Computed values

Crystal; Space group; System; Theory; Remark; Result
MgZnTe2; Pmn21; electrons; r²SCAN + spin-orbit coupling; -; "highest power factor over relaxation time (with a coefficient of at least 100 microvolt per K, 300 K) 4.9 ×10¹⁰ W/(m K² s); highest power factor over relaxation time (with a coefficient of at least 100 microvolt per K, 600 K) 29 ×10¹⁰ W/(m K² s)"
CuRb4Ge2O7; P-1; -; r²SCAN+U; -; "electrons per atom (filled shells, Ge 4p) 1.0; band centre from the valence band top (filled shells, Ge 4p) -3.95 eV; electrons per atom (filled shells, O 2p) 5.1; band centre from the valence band top (filled shells, O 2p) -2.27 eV"
ZnTbFrSe3; Cmcm; -; r²SCAN+rVV10; 4f levels left out; "energy above hull 0.0 meV/atom; density 6.22 g/cm³; formation energy with spin-orbit coupling -1.639 eV/atom"
C2/m Sb2AsS2(20-1) on P-3m1 BaMg2Bi2(10-11); -; -; r²SCAN+rVV10; -; "work of separation 0.54 J/m²; shortest distance across 2.62 Å"